First-principles data

Compound  Symmetry  Theory  Result
TiHfNiAu  P4mm  DFT-LDA  unit cell volume 61.22 Å³; number of formula units Z 1; volume per atom 15.30 Å³
TiTaCo2Al8  Imm2  GGA-PBEsol  unit cell volume (Z = 2) 342.4 Å³
BaCaNI  Pmm2  PET-OMat-S (machine-learned potential)  unit cell volume 138.4 Å³; number of atoms in the cell 4
orthorhombic Sc₂Zr₃Ti₃P₄  Pmm2, orthorhombic  GGA-PBEsol  unit cell volume 198.8 Å³; number of formula units Z 1
orthorhombic PtCuZn₂  Pmmn, orthorhombic  r²SCAN  unit cell volume 107.4 Å³; number of atoms in the cell 8; volume per atom 13.43 Å³
rhombohedral GdCuO₂  R3̄m, rhombohedral  r²SCAN  unit cell volume (hexagonal axes) 192.1 Å³; number of formula units Z 3
SrBiO3  R3  HSE  unit cell volume (hexagonal axes, Z = 6) 492.6 Å³
orthorhombic CeFeSi₂  Cmcm, orthorhombic  PET-OMat-S (machine-learned potential)  unit cell volume 271.1 Å³; number of formula units Z 4
cubic Hf₃TiO₈  P4̄3m, cubic  DFT-LDA  unit cell volume 123.9 Å³; number of atoms in the cell 12; volume per atom 10.32 Å³
FeCo4Ni7  P-1  GGA-PBEsol  unit cell volume (Z = 1) 125.5 Å³
monoclinic WMoO₆  P2₁, monoclinic  GGA-PBEsol  unit cell volume 223.0 Å³; number of atoms in the cell 16; volume per atom 13.94 Å³
YCu4Si3  P4/mmm  r²SCAN  unit cell volume 119.0 Å³; number of formula units Z 1; volume per atom 14.87 Å³